## Ni5Ga2Sb (space group I4/mmm)
r2SCAN+rVV10 results
cell volume V (Z = 2): 194.4 Å³

## W3N (space group P6_322)
r2SCAN meta-GGA results
cell volume V (8 atoms): 105.7 Å³